## Al2PAs (No. 156)
PET-OMat-S (machine-learned potential) results
cell volume: 177.3 Å³
number of atoms in the cell: 8